Calculated properties

According to DFT-PBEsol, NpAl2 [P6/mmm] has a volume of the unit cell of 54.43 Å³, a number of atoms in the cell of 3 and a volume per atom of 18.14 Å³. According to DFT-r2SCAN, Fe13Zn3 [Pm-3m] has a volume of the unit cell of 191.8 Å³ and a number of atoms in the cell of 16. According to vdW-DF2, BaNbAs2 [P6_3/mmc] has a volume of the unit cell (Z = 2) of 216.7 Å³. According to PET-OMat-S (machine-learned potential), AgGaV2O6 [P4/mmm] has a volume of the unit cell (Z = 1) of 111.1 Å³ and a volume per atom of 11.11 Å³. At the DFT-r2SCAN level, SrGa2Sn3 [Pnma] shows a volume of the unit cell of 672.0 Å³ and a number of atoms in the cell of 24. According to DFT-r2SCAN, SnCN2 [R-3m] has a volume of the unit cell (hexagonal axes) of 194.6 Å³ and a number of formula units Z of 3. According to PET-OMAD-S (machine-learned potential), Zn7SeS5Te [Cm] has a volume of the unit cell of 580.9 Å³, a number of formula units Z of 2 and a volume per atom of 20.75 Å³. At the DFT-r2SCAN level, Pd2AuHg [Fm-3m] shows a volume of the unit cell of 271.6 Å³ and a number of atoms in the cell of 16. At the vdW-DF-cx level, LiAgIn2Se3Te [P1] shows a volume of the unit cell of 231.3 Å³, a number of atoms in the cell of 8 and a volume per atom of 28.91 Å³. According to DFT-r2SCAN, K2Sr2Ir2O9 [P-3m1] has a volume of the unit cell (15 atoms) of 214.5 Å³. According to r2SCAN+rVV10, Cs2Pd2CoS4 [Fmmm] has a volume of the unit cell (36 atoms) of 913.7 Å³. At the DFT-r2SCAN level, Zr5CuSn3 [P6_3/mcm] shows a volume of the unit cell of 380.7 Å³ and a number of formula units Z of 2. According to PBE+U, Li5Cr2Fe5O12 [C2] has a volume of the unit cell (Z = 2) of 458.9 Å³. At the DFT-PBEsol level, Sc2SiS [P6_3/mmc] shows a volume of the unit cell of 148.5 Å³, a number of formula units Z of 2 and a volume per atom of 18.56 Å³. According to DFT-r2SCAN, ScZrZn17 [R3m] has a volume of the unit cell (hexagonal axes) of 842.5 Å³ and a number of formula units Z of 3. According to r2SCAN+U, Rb2Cu3SbF11 [Cm] has a volume of the unit cell of 543.0 Å³ and a number of formula units Z of 2. At the DFT-r2SCAN level, DyCuCd [P-62m] shows a volume of the unit cell of 183.9 Å³, a number of formula units Z of 3 and a volume per atom of 20.43 Å³. At the DFT-PBEsol level, Pt2Al3 [P-3m1] shows a volume of the unit cell (5 atoms) of 79.19 Å³. According to BLYP, Mn2B [I4/mcm] has a volume of the unit cell of 109.6 Å³ and a number of atoms in the cell of 12. At the r2SCAN+rVV10 level, As2SeS2 [Pmn21] shows a volume of the unit cell (Z = 2) of 267.8 Å³. According to r2SCAN+rVV10, GdBi3O6 [P2_1/m] has a volume of the unit cell (20 atoms) of 330.0 Å³ and a volume per atom of 16.50 Å³. At the r2SCAN+rVV10 level, Ag2HgSnSe2S2 [C2] shows a volume of the unit cell of 414.6 Å³, a number of atoms in the cell of 16 and a volume per atom of 25.91 Å³. At the r2SCAN+rVV10 level, cesium strontium bromide [Pnma] shows a volume of the unit cell (20 atoms) of 796.2 Å³ and a volume per atom of 39.81 Å³. According to DFT-r2SCAN, SrAgHfTaO6 [P2_1] has a volume of the unit cell (Z = 2) of 257.4 Å³ and a volume per atom of 12.87 Å³. At the DFT-r2SCAN level, CuMgSe2 [Cmc21] shows a volume of the unit cell of 349.0 Å³ and a number of formula units Z of 4. At the DFT-HSE06 level, Sb2CrO2S3 [I4/mmm] shows a volume of the unit cell of 253.1 Å³ and a number of atoms in the cell of 16. At the DFT-r2SCAN level, La2AgIn8 [P4/mmm] shows a volume of the unit cell of 289.2 Å³ and a number of formula units Z of 1. According to MACE-MPA-0 (machine-learned potential), lanthanum digermanide [R-3m] has a volume of the unit cell (hexagonal axes) of 230.7 Å³ and a number of formula units Z of 3. According to DFT-HSE06, GdPd2Al3 [P6/mmm] has a volume of the unit cell of 106.2 Å³, a number of formula units Z of 1 and a volume per atom of 17.70 Å³. According to PET-OMat-S (machine-learned potential), ZnAgIn [P4/nmm] has a volume of the unit cell (Z = 2) of 118.3 Å³. At the DFT-r2SCAN level, RbMg6(BF4)F12 [P21/m] shows a volume of the unit cell (Z = 2) of 605.3 Å³. At the CHGNet 0.3.0 (machine-learned potential) level, NaLa2TaO6 [P21/c] shows a volume of the unit cell (20 atoms) of 284.7 Å³.